DFT results

Ge₄₉Sb₁₂Se₃₉ glass (at.%) by r²SCAN with HSE06's shift (remark: a learned potential made the glass; this method failed a lab check: Tauc gap, between like materials) -> calculated Tauc gap 0.560 eV
Sb₅₀Te₂₂S₂₈ glass (at.%) by r²SCAN with HSE06's shift (remark: a learned potential made the glass; this method failed a lab check: Tauc gap, between like materials) -> calculated Tauc gap 0.791 eV
amorphous Ge26Se65Te9 by r²SCAN with HSE06's shift (remark: a learned potential made the glass; this method failed a lab check: Tauc gap, between like materials) -> calculated Tauc gap 1.460 eV
Si₀.₇₉Mg₀.₂₁O₀.₅₈N₀.₈ glass by r²SCAN with HSE06's shift (remark: a learned potential made the glass) -> calculated Tauc gap 5.141 eV, refractive index at 633 nm 1.839
Ge₄₄Te₂₄S₃₂ glass (at.%) by r²SCAN with HSE06's shift (remark: a learned potential made the glass; this method failed a lab check: Tauc gap, between like materials) -> calculated Tauc gap 0.842 eV
amorphous Hf79Al21 oxide by r²SCAN with HSE06's shift (remark: a learned potential made the glass) -> calculated Tauc gap 5.567 eV, refractive index at 633 nm 2.021
amorphous Hf54Y30Al16 oxynitride with 40% N by r²SCAN with HSE06's shift (remark: a learned potential made the glass) -> calculated Tauc gap 3.601 eV, refractive index at 633 nm 2.281
Si₀.₅₅Al₀.₃₁Zr₀.₀₉B₀.₀₅O₀.₈N₀.₆₈ glass by r²SCAN with HSE06's shift (remark: a learned potential made the glass) -> calculated Tauc gap 3.812 eV, refractive index at 633 nm 1.870
Si₀.₆₄Al₀.₃₆O₁.₅₆N₀.₁₇ glass by r²SCAN with HSE06's shift (remark: a learned potential made the glass) -> calculated Tauc gap 6.130 eV, refractive index at 633 nm 1.588
TiO₂–Ta₂O₅ glass (83.7 mol% TiO₂, 16.3 mol% Ta₂O₅) by r²SCAN with HSE06's shift (remark: a learned potential made the glass) -> calculated Tauc gap 4.125 eV, refractive index at 633 nm 2.339